DFT results

Q: What does r²SCAN give for AuCu3-type In$_{3}$Sc?
A: The net magnetic moment per formula unit is 0.00 μB.